Calculated properties

ScAl2Si in I-4m2 | DFT-r2SCAN | cell volume V (8 atoms): 131.0 Å³
In<sub>2</sub>SeBr<sub>3</sub>Cl in Fmm2 | DFT-HSE06 | unit cell volume: 992.5 Å³ | number of formula units Z: 4
In<sub>4</sub>MgCa<sub>2</sub>Ba in R-3m | DFT-r2SCAN | conventional cell volume (hexagonal axes, Z = 3): 754.3 Å³ | volume per atom: 31.43 Å³
Na2MgSiS4 in I-42m | r2SCAN+D3(BJ)-ATM | volume of the unit cell: 315.4 Å³ | number of atoms in the cell: 16 | volume per atom: 19.71 Å³